Simulation summary

According to HSE06, neutral Zn_Ga (10-fold site) in Ga3 Zn7 [P-1, no. 2] (30-atom cell, Ga-rich) (remark: doubtful: it includes the strain energy of another functional's geometry) has a ΔEf of -0.2 eV.